Calculated properties

We ran DFT-r2SCAN on C2Co2La3N3 in I4/mmm, no. 139 and found that its ε1 at 633 nm is 9.0 and its ε2 at 633 nm is 10.

When BiO6Pt3 in Cmmm, no. 65 is calculated with DFT-r2SCAN, the ε1 at 633 nm is 9.5 and the ε2 at 633 nm is 5.3.

When Ag5Se in Cmmm, no. 65 is calculated with DFT-r2SCAN, the ε1 at 633 nm is -2.0 and the ε2 at 633 nm is 20.

We ran DFT-r2SCAN on CaGaIn3 in C2/m, no. 12 and found that its ε1 at 633 nm is -21 and its ε2 at 633 nm is 27.

When LuMg3Rh4 in R-3m, no. 166 is calculated with DFT-r2SCAN, the ε1 at 633 nm is -5.3 and the ε2 at 633 nm is 12.

When CaIrZn3 in Cmcm, no. 63 is calculated with DFT-r2SCAN, the ε1 at 633 nm is -4.9 and the ε2 at 633 nm is 13.

When RhSn4 in I4_1/acd, no. 142 is calculated with DFT-r2SCAN, the ε1 at 633 nm is -1.7 and the ε2 at 633 nm is 32.

When V2MoIn in P4/mmm is calculated with DFT-r2SCAN, the ε1 at 633 nm is 16 and the ε2 at 633 nm is 31.

We ran DFT-r2SCAN on Mg4AuIn in Pmmm and found that its ε1 at 633 nm is -5.5 and its ε2 at 633 nm is 26.

When NOSb2Sr6 in Fm-3m, no. 225 is calculated with r2SCAN+rVV10, the ε1 at 633 nm is 4.6 and the ε2 at 633 nm is 0.46.

When Ga2Rh3Y in P6/mmm, no. 191 is calculated with DFT-r2SCAN, the ε1 at 633 nm is -4.5 and the ε2 at 633 nm is 19.

When In2SbTi5 in I4/mmm, no. 139 is calculated with DFT-r2SCAN, the ε1 at 633 nm is -2.1 and the ε2 at 633 nm is 23.